DFT results

[r2SCAN] HfO₂ with a Ru₃Zr overlayer (remark: a learned potential made the glass; this method failed a lab check: effective work function on HfO₂): eWF = 3.974 eV
[r2SCAN] crystalline CrRu on amorphous HfO2 with 4.5 O/nm² between them (remark: a learned potential made the glass; this method failed its lab check): eWF = 4.579 eV